Q: What does optPBE-vdW give for Ni₃PtCu₄ (P2/m)?
A: The net magnetic moment is 0.26 μB/formula unit.

Q: What does DFT (r2SCAN) give for Li₂CoSi₃ (P-6m2)?
A: The net moment per formula unit is 0.00 μB.

Task: estimate the DFT (PBE) result for MnTi₂VO₈ (Cm).
Answer: total spin moment 0.00 μB per formula unit

Task: estimate the DFT (r2SCAN) result for LuHfC (P3m1).
Answer: total magnetic moment per formula unit 0.53 μB

Task: estimate the r2SCAN+rVV10 result for NaTiS4 (C2/c).
Answer: magnetic moment 0.00 μB/formula unit

Q: What does mTASK give for Mn2C (I4/mcm) (remark: another spin order may be lower)?
A: The magnetic moment is 5.92 μB/formula unit.

Q: What does DFT (r2SCAN) give for TlNpNbO₆ (P-31c)?
A: The magnetic moment is 1.00 μB/formula unit.

Task: estimate the r2SCAN+rVV10 result for Na3As (P63/mmc).
Answer: magnetic moment per formula unit 0.00 μB

Task: estimate the optB86b-vdW result for Cd₂MnI₂Cl₄ (C2/m) (remark: another spin order may be lower).
Answer: net magnetic moment 5.00 μB/formula unit

Q: What does DFT (r2SCAN) give for Ba₂AcNbO₆ (P2₁/c)?
A: The magnetic moment is 0.00 μB per formula unit.

Q: What does PBE+U give for Cd₃Ni₃B₄O₁₂ (R3) (remark: another spin order may be lower)?
A: The net magnetic moment is 2.00 μB/formula unit.

Task: estimate the DFT (r2SCAN) result for Ac₄SbS₃ (R-3m).
Answer: magnetic moment 0.00 μB/formula unit

Q: What does DFT (r2SCAN) give for Ti₄Co₇Si₃ (R-3)?
A: The magnetic moment is 7.0 μB/formula unit.

Q: What does DFT (r2SCAN) give for Nd₂CoS (Cmcm) (remark: 4f moments left out)?
A: The magnetic moment is 0.00 μB per formula unit.

Task: estimate the LDA+U result for B-phase VO₂.
Answer: net moment per formula unit 1.00 μB

Q: What does DFT (r2SCAN) give for TlSr₂LaO₄ (P4/mmm)?
A: The net moment per formula unit is 0.00 μB.

Task: estimate the BEEF-vdW result for Co3Rh5 (P4/mmm).
Answer: total magnetic moment 5.94 μB per formula unit

Task: estimate the mBEEF result for TiCrSb (Pnma) (remark: doubtful).
Answer: magnetic moment 0.00 μB/formula unit

Task: estimate the DFT (r2SCAN) result for Fe2Ni8Ir (C2/m).
Answer: total spin moment 12.41 μB/formula unit

Q: What does DFT (r2SCAN) give for LaBiRuAlO₆ (R3) (remark: another spin order may be lower)?
A: The net magnetic moment per formula unit is 1.0 μB.

Task: estimate the PBE+D2 result for MnS (Fm-3m) (remark: not the ground state).
Answer: total spin moment per formula unit 4.32 μB

Q: What does v2-sregTM give for L10 NiPt (P4/mmm)?
A: The net moment is 1.1 μB per formula unit.

Q: What does DFT (PBE) give for Sr₃Sc₄O₉ (R3)?
A: The total spin moment is 0.00 μB per formula unit.

Q: What does r2SCAN+rVV10 give for InGa3Se6 (P1)?
A: The total spin moment is 0.00 μB/formula unit.